Fe7Ga12 (P-1)
functional: r²SCAN
Fe 3d contribution to N(E_F) in states per eV per Fe atom: 0.71
Ga 4s contribution to N(E_F) in states per eV per Ga atom: 0.049
Ga 4p contribution to N(E_F) in states per eV per Ga atom: 0.15

HfWMn2 (P4/mmm)
functional: r²SCAN
Hf 5d contribution to N(E_F) in states per eV per Hf atom: 0.14
W 5d contribution to N(E_F) in states per eV per W atom: 0.16
Mn 3d contribution to N(E_F) in states per eV per Mn atom: 0.23

Rh2CuZn6 (C2/m)
functional: r²SCAN
Rh 4d contribution to N(E_F) in states per eV per Rh atom: 0.53
Cu 3d contribution to N(E_F) in states per eV per Cu atom: 0.12
Zn 3d contribution to N(E_F) in states per eV per Zn atom: 0.009

BiSnNi (R-3m, rhombohedral)
functional: r2SCAN+rVV10
Ni 3d contribution to N(E_F) in states per eV per Ni atom: 0.26
Sn 5s contribution to N(E_F) in states per eV per Sn atom: 0.038
Sn 5p contribution to N(E_F) in states per eV per Sn atom: 0.20
Bi 6s contribution to N(E_F) in states per eV per Bi atom: 0.019
Bi 6p contribution to N(E_F) in states per eV per Bi atom: 0.39

Ce2Ir2Pb (P4/mbm)
functional: r²SCAN
Ce 5d contribution to N(E_F) in states per eV per Ce atom: 0.46
Ce 4f contribution to N(E_F) in states per eV per Ce atom: 1.25
Ir 5d contribution to N(E_F) in states per eV per Ir atom: 0.17
Pb 6s contribution to N(E_F) in states per eV per Pb atom: 0.028
Pb 6p contribution to N(E_F) in states per eV per Pb atom: 0.37

AlPt2PdZr3Mg2 (Amm2, orthorhombic)
functional: r²SCAN
Zr 4d contribution to N(E_F) in states per eV per Zr atom: 0.90
Pd 4d contribution to N(E_F) in states per eV per Pd atom: 0.15
Pt 5d contribution to N(E_F) in states per eV per Pt atom: 0.17
Al 3p contribution to N(E_F) in states per eV per Al atom: 0.48

CrTa2SeS5 (Cm)
functional: r2SCAN+rVV10
Cr 3d contribution to N(E_F) in states per eV per Cr atom: 0.77
Ta 5d contribution to N(E_F) in states per eV per Ta atom: 0.94
Se 4p contribution to N(E_F) in states per eV per Se atom: 0.11
S 3p contribution to N(E_F) in states per eV per S atom: 0.10

Ca6AuIn5 (Cmmm)
functional: r²SCAN
Ca 3d contribution to N(E_F) in states per eV per Ca atom: 0.35
Au 5d contribution to N(E_F) in states per eV per Au atom: 0.054
In 5s contribution to N(E_F) in states per eV per In atom: 0.047
In 5p contribution to N(E_F) in states per eV per In atom: 0.54